Calculated properties

Bi₄O₄Se₃ (space group #38), p-type carriers by HSE06+SOC -> thermopower S with 1e+18 carriers/cm³ at 600 K 566 uV/K, thermopower S with 1e+19 carriers/cm³ at 600 K 374 uV/K, thermopower S with 1e+20 carriers/cm³ at 600 K 178 uV/K
Ba₄Pd₄SeTe₃ (space group #44) by DFT (PBEsol) -> cell volume per atom 27.2 Å³/atom
orthorhombic Ba₂O₄Si (space group #62), N_O, site 4c at 0.49 0.25 0.58 by r2SCAN with HSE06 band edges -> (2+/+) double donor level above the valence band 1.50 eV, (2+/+) double donor level below the conduction band 4.92 eV, (+/0) donor level above the valence band 1.61 eV, (+/0) donor level below the conduction band 4.81 eV, (0/-) acceptor level above the valence band 2.72 eV, (0/-) acceptor level below the conduction band 3.70 eV
F₃FeK (space group #65) by HSE06 hybrid DFT -> calculated smallest direct band-gap energy E_g,dir 3.87 eV
olivine-type Mg₂S₄Si, N_S, site 4c at 0.07 0.25 0.74 by r2SCAN with HSE06 band edges (remark: further charges may be stable) -> unpaired electron count at charge +1 0.00, unpaired electron count at charge 0 1, unpaired electron count at charge -1 0.00
AlAu₂Cu₂MgSc₂ (space group #115) by r2SCAN meta-GGA -> interband part of Im ε(ω) at a photon energy of 3 eV 9.0, interband part of Im ε(ω) at a photon energy of 5 eV 8.8
α-CaF₂, Va_Ca–Va_Ca pair by HSE06 hybrid DFT (remark: the host may rearrange around v_Ca–v_Ca(0); another spin is within 0.1 eV) -> total magnetization for charge state q = 0 0 μ_B
AuTe₃TlZr (space group #11) by r2SCAN+rVV10 -> formation energy relative to the convex hull 0.0 meV atom⁻¹, cohesive energy (E_coh) 3.93 eV atom⁻¹, density 8.25 g/cm^3, formation energy E_f calculated with spin–orbit coupling (SOC) -0.623 eV atom⁻¹
(110) CdLu₂S₄ surface (space group #227), terminated by a half layer of Lu over S, from the bulk band edges by r2SCAN meta-GGA -> surface ionization potential 5.52 eV
CoSn (space group P6/mmm), (0001) surface, ending in half a plane of Sn over Co3Sn by r2SCAN meta-GGA -> work function Φ 4.57 eV
Cl₃CuK₂ (space group #62) by r2SCAN+rVV10 -> calculated band gap E_g 2.62 eV
As₂Li₂MgZn (space group #115), 1 + 1 superlattice by PET-OMat-S (machine-learned potential) -> ΔH_f -0.62 eV atom⁻¹
C₆GeSi₃ (space group #8), +1.5% biaxial strain in the (100) plane, other dimensions held by DFT (PBEsol) (remark: without LO-TO splitting) -> highest phonon wavenumber at q = 0 (without LO–TO splitting) 925 cm^-1
Mn₅O₁₅Ta₄ (space group #158) by HSE06 hybrid DFT -> net spin moment 0.00 μB per atom
Ga2AlCrS6 (space group C2/c), at 600 K by r2SCAN meta-GGA -> median free path ℓ of the phonons that carry heat 65 nm, median heat-carrier speed 3.7 km/s, κ-weighted median phonon relaxation time 15 ps
antiperovskite OPbSr₃ (space group #221) by PET-OMAD-S (machine-learned potential) -> lowest zone-centre optic mode frequency (negative when imaginary) 70.20 cm^-1